Computed values

| Compound | Functional | Remark | Gate electrode EWF [eV] | Φ_m,vac (separated metal slab) [eV] | Unrelaxed W_sep [J m-2] |
|---|---|---|---|---|---|
| Ta₃Ca gate electrode on a-SiO₂ | r2SCAN | a learned potential made the glass | 3.095 | 2.646 | 2.181 |
| Ni3Ti on amorphous SiO2 | r2SCAN | a learned potential made the glass | 4.093 | 4.129 | 1.255 |